DFT results

(NbxMo1−x)2O5 (x = 0.75) [C2/c], disordered solid solution; DFT (r2SCAN); mean absolute spin magnetic moment within Mo atomic spheres 0.41 μ_B
Ni0.938Cu0.062O [Fm-3m], random alloy; r2SCAN+U; mean absolute spin magnetic moment within Ni atomic spheres 1.65 μ_B; mean absolute spin magnetic moment within Cu atomic spheres 0.63 μ_B